Q: What does DFT-PBEsol give for Ca2La2O2S3 (C2/m) (remark: doubtful: it relaxed to a cell whose proportions differ from the given one's by over 8%)?
A: The cell volume is 408.8 Å³ and the number of atoms in the cell is 18.